Simulation summary

Compound & Space group & System & Functional & Result \\
\hline
SrBaSb$_{4}$ & Pm & superlattice, 1/1 stacking & r²SCAN & mean separation ⟨d⟩ between strontium and its 10 closest neighbors 3.550 Å; mean separation ⟨d⟩ between barium and its 10 closest neighbors 3.694 Å \\
SrSb$_{2}$ & P2$_{1}$/m & - & r²SCAN & mean separation ⟨d⟩ between strontium and its 10 closest neighbors 3.545 Å \\